Calculated properties

Nd3IrO7 in Pm, no. 6 / DFT-r2SCAN / Néel temperature excluding 4f moments: 15 K / mean-field ordering temperature excluding 4f moments: 43 K / Weiss temperature neglecting the 4f magnetic moments: -48 K / total magnon bandwidth W_mag: 9.6 meV / maximum magnon velocity v_max: 5.3 km/s / magnon velocity (minimum): 2.4 km/s